Simulation summary

compound & symmetry & method & remark & result & experiment \\
\hline
Ba$_8$IrO$_2$ & C2/m & r2SCAN+rVV10 & - & ΔE$_{hull}$ 54 meV per atom; atomization energy per atom 3.90 eV atom⁻¹; density of states at the Fermi level 0.51 per eV per atom; bare linear specific-heat coefficient γ$_b$ 13.2 mJ/(mol K²); ρ$_{calc}$ 4.14 g/cc; ΔH$_f$ (incl. SOC) -1.065 eV atom⁻¹ & - \\
AgAuSe$_4$ & P2$_1$/m & r2SCAN+rVV10 & - & ΔE$_{hull}$ 0.0 meV per atom; atomization energy per atom 3.06 eV atom⁻¹; density of states at the Fermi level 0.01 per eV per atom; bare linear specific-heat coefficient γ$_b$ 0.12 mJ/(mol K²); ρ$_{calc}$ 7.37 g/cc; ΔH$_f$ (incl. SOC) -0.096 eV atom⁻¹ & - \\
LuThPt$_2$ & Amm2 & r2SCAN & - & ΔE$_{hull}$ 10 meV per atom; atomization energy per atom 6.76 eV atom⁻¹; density of states at the Fermi level 0.71 per eV per atom; bare linear specific-heat coefficient γ$_b$ 6.68 mJ/(mol K²); ρ$_{calc}$ 14.59 g/cc; ΔH$_f$ (incl. SOC) -1.345 eV atom⁻¹ & - \\
CuBrCl3 & P-1 & r2SCAN+rVV10 & - & ΔE$_{hull}$ 75 meV per atom; atomization energy per atom 2.37 eV atom⁻¹; density of states at the Fermi level 0.09 per eV per atom; bare linear specific-heat coefficient γ$_b$ 1.10 mJ/(mol K²); ρ$_{calc}$ 3.42 g/cc & - \\
Fe$_7$Ir & Im$\bar{3}$m & r2SCAN & - & ΔE$_{hull}$ 0.0 meV per atom; atomization energy per atom 5.07 eV atom⁻¹; density of states at the Fermi level 0.72 per eV per atom; bare linear specific-heat coefficient γ$_b$ 13.52 mJ/(mol K²); ρ$_{calc}$ 9.89 g/cc; ΔH$_f$ (incl. SOC) -0.097 eV atom⁻¹ & - \\
CeAu2Cd & Fm-3m & r2SCAN & - & ΔE$_{hull}$ 7 meV per atom; atomization energy per atom 3.63 eV atom⁻¹; density of states at the Fermi level 0.86 per eV per atom; bare linear specific-heat coefficient γ$_b$ 8.08 mJ/(mol K²); ρ$_{calc}$ 11.93 g/cc; ΔH$_f$ (incl. SOC) -0.656 eV atom⁻¹ & - \\
CoNi4Pt7 & P-1 & r2SCAN & - & ΔE$_{hull}$ 45 meV per atom; atomization energy per atom 5.35 eV atom⁻¹; density of states at the Fermi level 0.91 per eV per atom; bare linear specific-heat coefficient γ$_b$ 25.8 mJ/(mol K²); ρ$_{calc}$ 16.84 g/cc; ΔH$_f$ (incl. SOC) -0.084 eV atom⁻¹ & - \\
Ta$_5$Sb$_4$ & I4/m & r2SCAN & - & ΔE$_{hull}$ 0.0 meV per atom; atomization energy per atom 5.76 eV atom⁻¹; density of states at the Fermi level 0.39 per eV per atom; bare linear specific-heat coefficient γ$_b$ 8.37 mJ/(mol K²); ρ$_{calc}$ 12.19 g/cc; ΔH$_f$ (incl. SOC) -0.215 eV atom⁻¹ & - \\
TiPdCu$_2$Zn & P2$_1$/m & r2SCAN & - & ΔE$_{hull}$ 65 meV per atom; atomization energy per atom 3.88 eV atom⁻¹; density of states at the Fermi level 0.51 per eV per atom; bare linear specific-heat coefficient γ$_b$ 6.05 mJ/(mol K²); ρ$_{calc}$ 8.55 g/cc & - \\
Hf$_2$BiAs & P6$_3$/mmc & r2SCAN & - & ΔE$_{hull}$ 0.0 meV per atom; atomization energy per atom 5.20 eV atom⁻¹; density of states at the Fermi level 0.24 per eV per atom; bare linear specific-heat coefficient γ$_b$ 2.28 mJ/(mol K²); ρ$_{calc}$ 11.88 g/cc; ΔH$_f$ (incl. SOC) -0.719 eV atom⁻¹ & - \\
La2MgAg3Ga4 & P-4m2 & r2SCAN & - & ΔE$_{hull}$ 104 meV per atom; atomization energy per atom 3.39 eV atom⁻¹; density of states at the Fermi level 0.49 per eV per atom; bare linear specific-heat coefficient γ$_b$ 11.6 mJ/(mol K²); ρ$_{calc}$ 6.98 g/cc & - \\
Sc$_8$Cu$_2$Al & C2/m & r2SCAN & - & ΔE$_{hull}$ 95 meV per atom; atomization energy per atom 4.09 eV atom⁻¹; density of states at the Fermi level 0.76 per eV per atom; bare linear specific-heat coefficient γ$_b$ 19.8 mJ/(mol K²); ρ$_{calc}$ 3.68 g/cc & - \\
CaRhSb$_2$ & P4/nmm & r2SCAN & - & ΔE$_{hull}$ 71 meV per atom; atomization energy per atom 3.91 eV atom⁻¹; density of states at the Fermi level 0.56 per eV per atom; bare linear specific-heat coefficient γ$_b$ 5.32 mJ/(mol K²); ρ$_{calc}$ 6.63 g/cc; ΔH$_f$ (incl. SOC) -0.750 eV atom⁻¹ & - \\
holmium tritelluride (HoTe3) & Cmcm & r2SCAN+rVV10 & 4f levels left out & ΔE$_{hull}$ 0.0 meV per atom; density of states at the Fermi level 0.20 per eV per atom; bare linear specific-heat coefficient γ$_b$ 1.92 mJ/(mol K²); ρ$_{calc}$ 7.69 g/cc; ΔH$_f$ (incl. SOC) -1.051 eV atom⁻¹ & - \\
Yb$_3$Rh$_4$Ge$_{13}$ & Pm$\bar{3}$n & r2SCAN & - & ΔE$_{hull}$ 64 meV per atom; atomization energy per atom 4.39 eV atom⁻¹; density of states at the Fermi level 0.54 per eV per atom; bare linear specific-heat coefficient γ$_b$ 25.6 mJ/(mol K²); ρ$_{calc}$ 8.66 g/cc; ΔH$_f$ (incl. SOC) -0.482 eV atom⁻¹ & - \\
Li$_2$Sr$_3$Tl & P$\bar{3}$m1 & r2SCAN & - & ΔE$_{hull}$ 21 meV per atom; atomization energy per atom 1.97 eV atom⁻¹; density of states at the Fermi level 0.72 per eV per atom; bare linear specific-heat coefficient γ$_b$ 10.14 mJ/(mol K²); ρ$_{calc}$ 3.75 g/cc; ΔH$_f$ (incl. SOC) -0.219 eV atom⁻¹ & - \\
Ni$_2$Pd & Pnma & r2SCAN & - & ΔE$_{hull}$ 77 meV per atom; atomization energy per atom 4.40 eV atom⁻¹; density of states at the Fermi level 1.04 per eV per atom; bare linear specific-heat coefficient γ$_b$ 7.32 mJ/(mol K²); ρ$_{calc}$ 10.18 g/cc & - \\
Pt5P2 & C2/c & r2SCAN & - & ΔE$_{hull}$ 0.0 meV per atom; atomization energy per atom 5.47 eV atom⁻¹; density of states at the Fermi level 0.40 per eV per atom; bare linear specific-heat coefficient γ$_b$ 6.51 mJ/(mol K²); ρ$_{calc}$ 15.91 g/cc; ΔH$_f$ (incl. SOC) -0.413 eV atom⁻¹ & - \\
Mg2Ni & I4/mcm & r2SCAN & - & ΔE$_{hull}$ 0.0 meV per atom; atomization energy per atom 2.81 eV atom⁻¹; density of states at the Fermi level 0.32 per eV per atom; bare linear specific-heat coefficient γ$_b$ 2.28 mJ/(mol K²); ρ$_{calc}$ 3.54 g/cc & Mg2Ni (Mg2Ni type, P6222): density = 3.46 g/cm³ \\
CuAuAl & C2/m & r2SCAN & - & ΔE$_{hull}$ 20 meV per atom; atomization energy per atom 3.92 eV atom⁻¹; density of states at the Fermi level 0.27 per eV per atom; bare linear specific-heat coefficient γ$_b$ 1.92 mJ/(mol K²); ρ$_{calc}$ 10.21 g/cc; ΔH$_f$ (incl. SOC) -0.304 eV atom⁻¹ & - \\
V$_5$CrRu$_4$ & P4/mmm & r2SCAN & - & ΔE$_{hull}$ 20 meV per atom; atomization energy per atom 5.49 eV atom⁻¹; density of states at the Fermi level 0.83 per eV per atom; bare linear specific-heat coefficient γ$_b$ 19.6 mJ/(mol K²); ρ$_{calc}$ 8.92 g/cc & - \\
VNi$_4$Ge & C2/m & r2SCAN & - & ΔE$_{hull}$ 38 meV per atom; atomization energy per atom 4.76 eV atom⁻¹; density of states at the Fermi level 0.61 per eV per atom; bare linear specific-heat coefficient γ$_b$ 8.58 mJ/(mol K²); ρ$_{calc}$ 8.83 g/cc & - \\
Ti3P-type Nb$_3$Si & - & r2SCAN & - & ΔE$_{hull}$ 11 meV per atom; atomization energy per atom 6.47 eV atom⁻¹; density of states at the Fermi level 0.60 per eV per atom; bare linear specific-heat coefficient γ$_b$ 5.64 mJ/(mol K²); ρ$_{calc}$ 7.49 g/cc & density = 7.52 g/cm³ (Ti3P type, from lattice parameters); Nb3Si (A15, Pm-3n): Sommerfeld coefficient = 24 mJ/(mol K²) \\
Pt2PdAl & P4/mbm & r2SCAN & - & ΔE$_{hull}$ 20 meV per atom; atomization energy per atom 5.46 eV atom⁻¹; density of states at the Fermi level 0.71 per eV per atom; bare linear specific-heat coefficient γ$_b$ 6.72 mJ/(mol K²); ρ$_{calc}$ 14.69 g/cc; ΔH$_f$ (incl. SOC) -0.672 eV atom⁻¹ & - \\
CaY$_2$Co$_4$Ga$_2$ & C2/m & r2SCAN & - & ΔE$_{hull}$ 82 meV per atom; atomization energy per atom 4.16 eV atom⁻¹; density of states at the Fermi level 0.33 per eV per atom; bare linear specific-heat coefficient γ$_b$ 7.11 mJ/(mol K²); ρ$_{calc}$ 5.91 g/cc & - \\
Ti$_5$Pd$_6$Zn & Immm & r2SCAN & - & ΔE$_{hull}$ 28 meV per atom; atomization energy per atom 4.68 eV atom⁻¹; density of states at the Fermi level 0.78 per eV per atom; bare linear specific-heat coefficient γ$_b$ 22.0 mJ/(mol K²); ρ$_{calc}$ 8.60 g/cc & - \\
Y$_2$Pd$_3$AuSi$_4$ & P$\bar{4}$m2 & r2SCAN & - & ΔE$_{hull}$ 45 meV per atom; atomization energy per atom 5.11 eV atom⁻¹; density of states at the Fermi level 0.34 per eV per atom; bare linear specific-heat coefficient γ$_b$ 7.9 mJ/(mol K²); ρ$_{calc}$ 7.70 g/cc; ΔH$_f$ (incl. SOC) -0.854 eV atom⁻¹ & - \\
EuRhSi$_3$ & I4mm & r2SCAN & - & ΔE$_{hull}$ 0.0 meV per atom; atomization energy per atom 5.07 eV atom⁻¹; density of states at the Fermi level 0.44 per eV per atom; bare linear specific-heat coefficient γ$_b$ 5.15 mJ/(mol K²); ρ$_{calc}$ 6.46 g/cc & - \\
Ti$_2$Cu$_2$Au & P4/mbm & r2SCAN & - & ΔE$_{hull}$ 81 meV per atom; atomization energy per atom 4.30 eV atom⁻¹; density of states at the Fermi level 0.96 per eV per atom; bare linear specific-heat coefficient γ$_b$ 11.35 mJ/(mol K²); ρ$_{calc}$ 9.46 g/cc; ΔH$_f$ (incl. SOC) -0.204 eV atom⁻¹ & - \\
TiV$_5$Mn$_6$ & Cmmm & r2SCAN & - & ΔE$_{hull}$ 9 meV per atom; atomization energy per atom 4.16 eV atom⁻¹; density of states at the Fermi level 0.52 per eV per atom; bare linear specific-heat coefficient γ$_b$ 14.6 mJ/(mol K²); ρ$_{calc}$ 6.63 g/cc & - \\
Zr$_3$CoNiPdAl$_3$ & P$\bar{6}$ & r2SCAN & - & ΔE$_{hull}$ 0.0 meV per atom; atomization energy per atom 5.28 eV atom⁻¹; density of states at the Fermi level 0.40 per eV per atom; bare linear specific-heat coefficient γ$_b$ 8.37 mJ/(mol K²); ρ$_{calc}$ 6.52 g/cc & - \\
Ni$_2$Pd$_3$Cu$_3$ & Immm & r2SCAN & - & ΔE$_{hull}$ 66 meV per atom; atomization energy per atom 4.19 eV atom⁻¹; density of states at the Fermi level 0.74 per eV per atom; bare linear specific-heat coefficient γ$_b$ 14.00 mJ/(mol K²); ρ$_{calc}$ 10.3 g/cc & - \\